First-principles data

SevenNet-l3i5 (machine-learned potential) predicts that HgSnGeO in R3m has a conventional cell volume (hexagonal axes) of 295.1 Å³ and a number of formula units Z of 3. DFT-r2SCAN gives the Mo-Co-Cu compound Mo₃Co₃Cu in R3m (remark: doubtful) a unit cell volume (hexagonal axes, 21 atoms) of 279.8 Å³. DFT-r2SCAN predicts that cesium manganese vanadium fluoride (CsMnVF₆) in P312 has a unit cell volume (9 atoms) of 168.1 Å³. r2SCAN+rVV10 predicts that Ra2AmS6 in P42/nmc has a conventional cell volume of 488.0 Å³ and a number of atoms in the cell of 18. SevenNet-l3i5 (machine-learned potential) gives ordered Cd₀.₂Zn₀.₈Se₀.₇S₀.₁Te₀.₂ in C2 a conventional cell volume (40 atoms) of 1022 Å³. PBEsol+D3(BJ) gives the La-In-Al compound LaInAl₃ in I4mm a conventional cell volume (Z = 2) of 212.9 Å³ and a volume per atom of 21.29 Å³. DFT-PBE predicts that Ga₃AlAs₃Sb in P3m1 has a unit cell volume of 202.9 Å³ and a number of formula units Z of 1. r2SCAN+SOC predicts that YVN2 in R-3m has a unit cell volume (hexagonal axes, Z = 3) of 133.7 Å³. DFT-PBEsol gives cubic strontium fluoride in Fm3̄m a unit cell volume of 191.9 Å³ and a number of formula units Z of 4. HISS gives cadmium nickel oxide (Cd₅NiO₆) in C2/m a unit cell volume of 292.3 Å³ and a number of formula units Z of 2. PET-OMat-S (machine-learned potential) predicts that ordered Ta₀.₅Nb₁.₅CN in I4/mmm has a unit cell volume of 179.0 Å³ and a number of atoms in the cell of 16. LAK gives Pb₂CGe in P6₃mc a volume of the unit cell of 216.0 Å³, a number of formula units Z of 2 and a volume per atom of 27.00 Å³. DFT-r2SCAN gives plutonium vanadium oxide (Pu₆VO₁₂) in R3̄ a unit cell volume (hexagonal axes) of 807.7 Å³ and a number of formula units Z of 3. DFT-r2SCAN gives Ti2VC3 in P-3m1 a conventional cell volume (Z = 1) of 58.08 Å³. r2SCAN+rVV10 gives sodium copper sulfide (NaCuS) in P6₃/mmc a cell volume V (6 atoms) of 104.0 Å³. DFT-PBEsol predicts that Li8SiGeO8 in Amm2 has a unit cell volume (36 atoms) of 333.7 Å³. PET-OMat-S (machine-learned potential) predicts that PbTiS3 in Pm-3m has a unit cell volume of 108.7 Å³ and a number of formula units Z of 1. r2SCAN+D4 gives yttrium platinum nitride (Y₂PtN₂) in I4/mmm a cell volume of 148.9 Å³, a number of atoms in the cell of 10 and a volume per atom of 14.89 Å³. r2SCAN+D4 gives molybdenum dibromide dioxide in Cc a unit cell volume of 454.0 Å³, a number of formula units Z of 4 and a volume per atom of 22.70 Å³. DFT-r2SCAN predicts that PrRh2Ge2 in I4/mmm has a cell volume (10 atoms) of 182.8 Å³ and a volume per atom of 18.28 Å³. WC predicts that strontium zirconium lead oxide (Sr₄Zr₃PbO₁₂) in Im3̄m has a cell volume of 569.5 Å³ and a number of atoms in the cell of 40. DFT-r2SCAN predicts that zinc tantalate in Pbcn has a cell volume V of 409.3 Å³ and a number of formula units Z of 4. r2SCAN+D3(BJ) predicts that ordered In₀.₃₇₅Ga₀.₆₂₅Se₀.₆₂₅S₀.₃₇₅ in P3m1 has a unit cell volume (16 atoms) of 402.9 Å³. DFT-r2SCAN gives ScTiNi2 in P4/mmm a cell volume V of 58.41 Å³ and a number of atoms in the cell of 4. HSE06+D3(BJ) gives PoSe₂ in C2/m a volume of the conventional unit cell of 162.4 Å³ and a number of formula units Z of 2. DFT-HSE06 predicts that gadolinium oxybromide in P4/nmm has a volume of the conventional unit cell of 134.3 Å³ and a number of atoms in the cell of 6. DFT-r2SCAN predicts that AlInO3 in C2/m has a unit cell volume of 236.3 Å³ and a number of formula units Z of 4. r2SCAN+U+rVV10 predicts that barium manganese scandium sulfide (BaMnSc₂S₅) in Pnnm has a unit-cell volume of 799.6 Å³, a number of formula units Z of 4 and a volume per atom of 22.21 Å³. DFT-PBEsol predicts that Nb5Co4Ru2Pt in Imm2 has a volume of the conventional unit cell (24 atoms) of 339.6 Å³ and a volume per atom of 14.15 Å³. r2SCAN+rVV10 predicts that strontium calcium tin oxide (SrCa₃Sn₄O₁₂) in Pm has a cell volume of 250.2 Å³, a number of formula units Z of 1 and a volume per atom of 12.51 Å³. vdW-DF-cx predicts that monoclinic lithium metaborate has a unit-cell volume of 148.8 Å³, a number of formula units Z of 4 and a volume per atom of 9.300 Å³. DFT-PBE predicts that Ca₄SeS₃O₁₂ in Pm has a unit cell volume (20 atoms) of 290.5 Å³.